r2SCAN+rVV10 run on Sc3AsTe3 (No. 176) finished: interband imaginary permittivity ε″ at 0.5 eV = 6.2, interband imaginary permittivity ε″ at 0.75 eV = 3.6, interband imaginary permittivity ε″ at 1 eV = 2.4, interband imaginary permittivity ε″ at 1.25 eV = 7.0, interband imaginary permittivity ε″ at 1.5 eV = 6.2, interband imaginary permittivity ε″ at 2 eV = 7.9
DFT-r2SCAN run on Rh3Bi2As (No. 36) finished: interband imaginary permittivity ε″ at 3 eV = 17, interband imaginary permittivity ε″ at 5 eV = 9.3
DFT-r2SCAN run on Ta4Nb3Zn (P4/mmm) finished: interband imaginary permittivity ε″ at 0.5 eV = 87, interband imaginary permittivity ε″ at 0.75 eV = 53, interband imaginary permittivity ε″ at 1 eV = 45, interband imaginary permittivity ε″ at 1.25 eV = 32, interband imaginary permittivity ε″ at 1.5 eV = 26, interband imaginary permittivity ε″ at 2 eV = 20
DFT-r2SCAN run on RuZnSn4 (No. 140) finished: interband imaginary permittivity ε″ at 3 eV = 29, interband imaginary permittivity ε″ at 5 eV = 9.9
r2SCAN+rVV10 run on La4ScTe5 (R-3m) finished: interband imaginary permittivity ε″ at 0.5 eV = 15, interband imaginary permittivity ε″ at 0.75 eV = 5.6, interband imaginary permittivity ε″ at 1 eV = 3.5, interband imaginary permittivity ε″ at 1.25 eV = 3.0, interband imaginary permittivity ε″ at 1.5 eV = 3.1, interband imaginary permittivity ε″ at 2 eV = 3.5
DFT-r2SCAN run on YAu6Zn6 (Immm) finished: interband imaginary permittivity ε″ at 3 eV = 7.9, interband imaginary permittivity ε″ at 5 eV = 5.4
DFT-r2SCAN run on Y2RuZn3 (R-3m) finished: interband imaginary permittivity ε″ at 0.5 eV = 69, interband imaginary permittivity ε″ at 0.75 eV = 42, interband imaginary permittivity ε″ at 1 eV = 33, interband imaginary permittivity ε″ at 1.25 eV = 26, interband imaginary permittivity ε″ at 1.5 eV = 21, interband imaginary permittivity ε″ at 2 eV = 19
DFT-r2SCAN run on Zr3GaCN (P-3m1) finished: interband imaginary permittivity ε″ at 0.5 eV = 57, interband imaginary permittivity ε″ at 0.75 eV = 41, interband imaginary permittivity ε″ at 1 eV = 36, interband imaginary permittivity ε″ at 1.25 eV = 26, interband imaginary permittivity ε″ at 1.5 eV = 24, interband imaginary permittivity ε″ at 2 eV = 19
DFT-r2SCAN run on Hf5P6 (C2/m) finished: interband imaginary permittivity ε″ at 3 eV = 12, interband imaginary permittivity ε″ at 5 eV = 10
DFT-r2SCAN run on Ni8AlGe2 (C2/m) finished: interband imaginary permittivity ε″ at 3 eV = 9.2, interband imaginary permittivity ε″ at 5 eV = 8.9
DFT-r2SCAN run on CaAu2ZnAl (No. 119) finished: interband imaginary permittivity ε″ at 0.5 eV = 79, interband imaginary permittivity ε″ at 0.75 eV = 33, interband imaginary permittivity ε″ at 1 eV = 32, interband imaginary permittivity ε″ at 1.25 eV = 27, interband imaginary permittivity ε″ at 1.5 eV = 21, interband imaginary permittivity ε″ at 2 eV = 12
DFT-r2SCAN run on SrCaSi4 (No. 164) finished: interband imaginary permittivity ε″ at 3 eV = 14, interband imaginary permittivity ε″ at 5 eV = 9.2